Simulation summary

We ran r²SCAN+rVV10 on In2ZrI4Cl2 (space group C2/m, #12) and found that its mean Bader charge (In) is 0.71 e, its mean Bader charge (Zr) is 2.18 e, its mean Bader charge (I) is -0.56 e and its mean Bader charge (Cl) is -0.69 e.